Simulation summary

At the DFT (LDA) level, Nb2Fe3Sn2 (R3m) shows a volume of the unit cell (hexagonal axes) of 316.4 Å³ and a number of formula units Z of 3.